Calculated properties

rhombohedral RbPrSe₂(0001) on a hexagonal lead iodide (0001) [4H polytype] substrate / r2SCAN+rVV10 / work of separation 0.171 J m-2 / d_min (film–substrate) 3.79 Å / interface dipole potential step ΔV -1.14 eV